CsSb2Br7 in P-1 by r2SCAN+rVV10 => energy above hull (E_hull) 0.0 meV per atom, cohesive energy 2.66 eV atom⁻¹, crystal density 4.41 g/cm^3, formation energy with SOC -0.977 eV atom⁻¹
K3Na3CdBr8 in R-3m by r2SCAN+rVV10 => energy above hull (E_hull) 22 meV per atom, cohesive energy 3.00 eV atom⁻¹, crystal density 3.32 g/cm^3
GaAl2Te3 in C2/m by r2SCAN+rVV10 => energy above hull (E_hull) 0.0 meV per atom, cohesive energy 3.45 eV atom⁻¹, crystal density 4.50 g/cm^3, formation energy with SOC -0.432 eV atom⁻¹
Mg2ZnCrN4 in I-42m by DFT (r2SCAN) => energy above hull (E_hull) 37 meV per atom, cohesive energy 4.08 eV atom⁻¹, crystal density 3.93 g/cm^3
SiNF in Pmn2_1 by r2SCAN+rVV10 => energy above hull (E_hull) 13 meV per atom, cohesive energy 5.71 eV atom⁻¹, crystal density 3.01 g/cm^3
Ni5Cr(PO4)6 in R3 by r2SCAN+U => energy above hull (E_hull) 131 meV per atom, crystal density 3.62 g/cm^3
RbTaSBr4 in C2 by r2SCAN+rVV10 => energy above hull (E_hull) 24 meV per atom, cohesive energy 3.94 eV atom⁻¹, crystal density 4.81 g/cm^3, formation energy with SOC -1.336 eV atom⁻¹
Li3PaO4 in I4/mmm by DFT (r2SCAN) => energy above hull (E_hull) 0.0 meV per atom, cohesive energy 5.71 eV atom⁻¹, crystal density 6.15 g/cm^3, formation energy with SOC -2.910 eV atom⁻¹
C15H12O7 in P-1 by r2SCAN+rVV10 => energy above hull (E_hull) 251 meV per atom, cohesive energy 5.19 eV atom⁻¹, crystal density 1.59 g/cm^3
Ni2TiO4 in Fd-3m by r2SCAN+U => energy above hull (E_hull) 3 meV per atom, crystal density 5.23 g/cm^3
Li3BaSr2BiSb2 in Amm2 by r2SCAN+rVV10 => energy above hull (E_hull) 42 meV per atom, cohesive energy 3.19 eV atom⁻¹, crystal density 4.86 g/cm^3, formation energy with SOC -1.055 eV atom⁻¹
CuNbO3 in P2_1/c by DFT (r2SCAN) => energy above hull (E_hull) 73 meV per atom, cohesive energy 5.87 eV atom⁻¹, crystal density 6.14 g/cm^3